First-principles data

| Formula | Symmetry | Functional | Result |
|---|---|---|---|
| AlZn<sub>5</sub>Ti<sub>2</sub> | Pbam | r2SCAN | E above hull 0.0 meV atom⁻¹; cohesive energy 2.83 eV atom⁻¹; density of states at the Fermi level 0.48 per eV per atom; unrenormalized Sommerfeld coefficient γ<sub>0</sub> 9.12 mJ/(mol K²); volumetric mass density 6.37 g/cm^3 |
| SnAgSr<sub>2</sub> | Fm-3m | r2SCAN | E above hull 65 meV atom⁻¹; cohesive energy 2.96 eV atom⁻¹; density of states at the Fermi level 0.61 per eV per atom; unrenormalized Sommerfeld coefficient γ<sub>0</sub> 5.72 mJ/(mol K²); volumetric mass density 5.32 g/cm^3; formation energy E<sub>f</sub> calculated with spin–orbit coupling (SOC) -0.529 eV atom⁻¹ |
| La2Pd3AgSb4 | P-4m2 | r2SCAN | E above hull 32 meV atom⁻¹; cohesive energy 4.18 eV atom⁻¹; density of states at the Fermi level 0.36 per eV per atom; unrenormalized Sommerfeld coefficient γ<sub>0</sub> 8.4 mJ/(mol K²); volumetric mass density 8.44 g/cm^3; formation energy E<sub>f</sub> calculated with spin–orbit coupling (SOC) -0.851 eV atom⁻¹ |
| LaY2Ni | Cmcm | r2SCAN | E above hull 38 meV atom⁻¹; cohesive energy 4.36 eV atom⁻¹; density of states at the Fermi level 0.95 per eV per atom; unrenormalized Sommerfeld coefficient γ<sub>0</sub> 8.96 mJ/(mol K²); volumetric mass density 5.50 g/cm^3 |